formula	space group	system	functional	work function [eV]
polonium (110) surface	No. 221	terminated by half a plane of Po, with Po beneath	r²SCAN+rVV10	4.49
HfNb2Mo8 (001) surface	No. 12	film 20.6 angstroms in thickness	OFR2	3.71